According to PBEsol, Ti2GaZn3 (R-3m) has a net magnetic moment of 0.00 μB/formula unit.

According to r2SCAN, HfNiSb (F-43m) has a net magnetic moment of 0.00 μB/formula unit.

At the r2SCAN level, tetragonal Zr2PdCu (P4/mmm) shows a net magnetic moment of 0.00 μB/formula unit.

At the r2SCAN0 level, cubic Ni2SiO4 (Fd-3m) (remark: other calculations of this phase find no net moment) shows a net magnetic moment of 4.00 μB/formula unit.

According to WC, cubic Co2FeSi (Pm-3m) (remark: another spin order may be lower) has a net magnetic moment of 5.12 μB/formula unit.

At the r2SCAN level, tetragonal ScCr2Si2 (I4/mmm) shows a net magnetic moment of 0.00 μB/formula unit.

According to r2SCAN, triclinic Y7Zr8OsN16 (P-1) has a net magnetic moment of 0.00 μB/formula unit.

According to r2SCAN, orthorhombic CsRbNiAs2 (Cmcm) has a net magnetic moment of 0.00 μB/formula unit.

According to HSE06, Pt3Co3Ni4 (P3m1) (remark: another spin order may be lower) has a net magnetic moment of 10.04 μB/formula unit.

At the r2SCAN+U level, MnTiO3-II shows a net magnetic moment of 0.00 μB/formula unit.

At the r2SCAN+U level, Cu2SnO4 (P-1) shows a net magnetic moment of 0.00 μB/formula unit.

According to r2SCAN+rVV10, MgCdZn2Se4 (I-4) has a net magnetic moment of 0.00 μB/formula unit.

According to PBEsol, FeF2 (C2/m) (remark: not the ground state) has a net magnetic moment of 4.00 μB/formula unit.

According to HSE06+D3, rhombohedral BiMg2SbAs2Br4 (R3m) has a net magnetic moment of 0.00 μB/formula unit.

At the r2SCAN level, hexagonal EuAuAs (P63/mmc) shows a net magnetic moment of 7.0 μB/formula unit.

According to r2SCAN, PrAgS2 (P-421m) (remark: 4f moments left out) has a net magnetic moment of 0.00 μB/formula unit.

According to r2SCAN, tetragonal Zr5Co2Ga (I4/mcm) has a net magnetic moment of 0.00 μB/formula unit.

At the rev-vdW-DF2 level, monoclinic Mn2P2As3Br2Cl (Cm) (remark: another spin order may be lower) shows a net magnetic moment of 8.72 μB/formula unit.

According to r2SCAN, NbO-type WN has a net magnetic moment of 0.00 μB/formula unit.

According to r2SCAN, orthorhombic Y2ZnGeO6 (Fddd) has a net magnetic moment of 0.00 μB/formula unit.

According to r2SCAN+rVV10, orthorhombic CuSe2Cl (I212121) has a net magnetic moment of 0.00 μB/formula unit.

At the r2SCAN+rVV10 level, orthorhombic Sc2ZrN3 (Immm) shows a net magnetic moment of 0.00 μB/formula unit.

According to r2SCAN, monoclinic Na4GaVN4 (P21/c) has a net magnetic moment of 0.00 μB/formula unit.

At the optB86b-vdW level, Bi2As2Se3 (R-3m) shows a net magnetic moment of 0.00 μB/formula unit.